First-principles data

La1 Ru1 Si3 (space group I4mm, No. 107); r2SCAN; σ_abs/V for a small spherical nanoparticle in water at λ = 400–700 nm 14 μm²/μm³; σ_abs/V for a small spherical nanoparticle in water at λ = 700–1350 nm 4.6 μm²/μm³
Sr5Mn5O13 (space group P4/m), at 600 K; r²SCAN+U; frequency at which the normalised accumulated lattice thermal conductivity reaches 50% 69 cm⁻¹; frequency at which the normalised accumulated lattice thermal conductivity reaches 90% 305 cm⁻¹
Co1 Mn2 Sb1 (space group Imm2, No. 44); r2SCAN; elastic modulus c11 158 GPa; elastic modulus c12 71.4 GPa; elastic modulus c13 68.2 GPa; elastic modulus c22 151 GPa; elastic modulus c23 41.6 GPa; elastic modulus c33 90.4 GPa
Br6 Fr5 Na1 (space group C2/m, No. 12); r²SCAN+rVV10; EFG tensor eigenvalue Vzz for Na 0.25 ×10²¹ V/m²; (Vxx − Vyy)/Vzz at the Na site 0.07; absolute value of eQV_zz/h at the sodium nucleus 0.636 MHz; highest NQR transition frequency for Na 0.318 MHz